Computed values

crystal & space group & functional & result \\
\hline
Ge$_{3}$S$_{5}$Se & Cm & PET-MAD-S 1.6+D3(BJ) (machine-learned potential) & unit cell volume (Z = 2) 362.2 Å³ \\
HfZrN & Cmmm & r2SCAN & unit cell volume (12 atoms) 189.0 Å³ \\
pyrite-type ruthenia & - & PBEsol & unit cell volume 111.8 Å³; number of formula units Z 4 \\
Mg$_{2}$Zn$_{2}$SnHg$_{3}$Te$_{8}$ & C2 & PET-OMAD-S (machine-learned potential) & unit cell volume (Z = 2) 1077 Å³ \\
lanthanum manganese fluoride (LaMnF$_{6}$) & P$\bar{1}$ & HSE06 & unit cell volume (Z = 4) 441.0 Å³; volume per atom 13.78 Å³ \\
ErZn2 & Imma & MACE-MPA-0 (machine-learned potential) & unit cell volume 236.6 Å³; number of atoms in the cell 12 \\
potassium fluoride (KF$_{3}$) & I4/mcm & r2SCAN & unit cell volume (16 atoms) 250.1 Å³; volume per atom 15.63 Å³ \\
ZnHgSTe & P3m1 & MACE-MPA-0 (machine-learned potential) & unit cell volume 113.5 Å³; number of formula units Z 1 \\